When tetragonal Cr2 Pd9 Te1 (#123) is calculated with r2SCAN meta-GGA, the density of states at the Fermi level is 1.17 per eV per atom.